First-principles data

Task: estimate the DFT (r2SCAN) result for an interstitial H atom (H_i) in Gd3Te4 [I-43d].
Answer: relaxation volume of one H interstitial -4.9 Å³ and M_tot(host cell + one H atom) − M_tot(host cell) 1.02 μ_B